Computed values

| formula | symmetry | method | result |
|---|---|---|---|
| cubic calcium bismuth bromide (Ca3BiBr3) | Pm-3m, No. 221 | r2SCAN+rVV10 | energy above hull (E_hull) 19 meV per atom; atomisation energy per atom 3.81 eV per atom; density ρ 4.14 g/cm3; formation energy per atom including spin-orbit coupling -1.849 eV per atom |
| cubic Zr-Cr-Ni compound ZrCrNi4 | F-43m, No. 216 | r²SCAN | magnetization M 0.00 Bohr magnetons per atom |